Simulation summary

crystal & space group & theory & bulk elastic modulus [GPa] \\
\hline
YRuCu & Imma & r²SCAN & 137 \\